## orthorhombic Ca2AuAs (space group Amm2)
r2SCAN+rVV10 results
bulk modulus: 57 GPa

## monoclinic NaTlCaLu4O8 (space group P2/c)
r²SCAN results
magnetization M: 0.00 μB per atom